## alpha-Fe6Ga5(110) slab, top layer FeGa, then Fe
r²SCAN results
WF: 4.23 eV